Computed values

HSE06 with spin–orbit coupling gives p-type carriers in Cd4OS3 (Pmn21, No. 31) a highest power factor over relaxation time (300 K) of 11 ×10¹⁰ W/(m K² s), a highest power factor over relaxation time (600 K) of 28 ×10¹⁰ W/(m K² s) and a highest power factor over relaxation time (900 K) of 42 ×10¹⁰ W/(m K² s).

DFT (r2SCAN) gives K2Al2Si3O10 (Fdd2, No. 43) a highest phonon frequency of 1141 cm-1, a highest longitudinal phonon frequency at gamma of 1141 cm-1, a mean phonon frequency of 475 cm-1, a Debye temperature of the mean phonon frequency of 911 K, a widest phonon gap of 139 cm-1 and a zero point energy of 88.3 meV/atom.

r2SCAN+rVV10 shifted to the HSE06 gap gives C6H8BrN (Pnma) a refractive index at 589 nm (along a) of 1.92, a refractive index at 589 nm (along b) of 1.64 and a refractive index at 589 nm (along c) of 1.90.

r2SCAN+U gives La2CoO5 (P1) a mean Bader charge (La) of 2.18 e, a mean Bader charge (Co) of 1.65 e and a mean Bader charge (O) of -1.20 e.

DFT-PBEsol predicts that Hf2Ir3Ni3 (Pmmm, No. 47) has a formation energy of -0.66 eV/atom.

r2SCAN+U gives NiCo(TeO3)2 (C2, No. 5) an elastic constant (C11) of 121 GPa, an elastic constant (C12) of 45.9 GPa, an elastic constant (C13) of 38.5 GPa, an elastic constant (C22) of 40.9 GPa, an elastic constant (C23) of 38.9 GPa and an elastic constant (C33) of 113 GPa.

r2SCAN+rVV10 gives Al3Sc(111) on BaF2(111) (fluorite structure) a spacing of 2.11 Å.

r2SCAN with spin–orbit coupling gives MgHg2Cd2Te5 (I-4m2, No. 119) (remark: The undoped crystal's own electrons and holes change the coefficient by 10 μV/K or more up to 10¹⁸ per cm³ at 600 K and up to 10¹⁹ at 900 K, and the second set's often at heavier doping and lower temperature too. Those values, of which some even have their sign reversed, hang on the gap, and on giving electrons and holes the same relaxation time. r2SCAN usually makes a gap too narrow. HSE06 gives these bands a gap of 0.77 eV) a undoped Seebeck coefficient (a, 300 K) of -594 μV/K, a undoped Seebeck coefficient (a, 600 K) of -288 μV/K, a undoped Seebeck coefficient (a, 900 K) of -186 μV/K, a undoped Seebeck coefficient (c, 300 K) of -681 μV/K, a undoped Seebeck coefficient (c, 600 K) of -375 μV/K and a undoped Seebeck coefficient (c, 900 K) of -270 μV/K.

DFT-PBEsol gives Mg_{Cr}^{0} (11-fold site) in MgCr6P4 (P-6m2, No. 187) (vs. pure elements, 33 atoms/cell) a formation energy of 1.30 eV.

DFT-PBEsol gives CdMn2SnO6 (R3, No. 146) a formation energy of -1.54 eV/atom.

DFT (r2SCAN) predicts that HfCu2Ga2 (P4/nmm, No. 129) has a resistivity times mean free path along worst axis of 14.7 ×10⁻¹⁶ Ω m².

r2SCAN+SOC predicts that As_{Sc} in rock-salt ScS (site fraction 1/16) (remark: doubtful: it includes the strain energy of another functional's geometry) has a substitution energy of 6.61 eV.

DFT (r2SCAN) gives NbNiSi (Cmcm, No. 63) a bulk modulus of 228 GPa.

DFT (r2SCAN) gives ScMgIr2 (P4/mmm, No. 123) a states at the Fermi level of 0.31 per eV per atom.

DFT (r2SCAN) gives Nb7Mn6 (R-3m) a shear modulus of 72.6 GPa, a Young's modulus of 184 GPa, a Poisson ratio of 0.27, a density of 7.98 g/cm³, a hydrostatic bulk modulus of 134 GPa and a universal anisotropy index of 0.18.

DFT (r2SCAN) gives NH4B3O5 (C2/c, No. 15) a highest phonon frequency of 3473 cm-1, a highest longitudinal phonon frequency at gamma of 3473 cm-1, a mean phonon frequency of 1013 cm-1, a Debye temperature of the mean phonon frequency of 1943 K, a widest phonon gap of 1370 cm-1 and a zero point energy of 188.3 meV/atom.